{"compound": "Hf3SSe3Te2", "space_group": "P3m1", "method": "rVV10", "unit-cell volume (9 atoms) [Å³]": 243.5, "volume per atom [Å³]": 27.06}
{"compound": "lithium hexafluoromanganate(IV) (Li₂MnF₆)", "space_group": "#163", "method": "CHGNet 0.3.0 (machine-learned potential)", "cell volume V (Z = 2) [Å³]": 197.3}
{"compound": "WMoGeSi3", "space_group": "Cm", "method": "DFT (PBEsol)", "unit cell volume [Å³]": 164.9, "number of formula units Z": 2}
{"compound": "GaTaCo₂", "space_group": "#194", "method": "DFT (r2SCAN)", "unit-cell volume (8 atoms) [Å³]": 107.9, "volume per atom [Å³]": 13.49}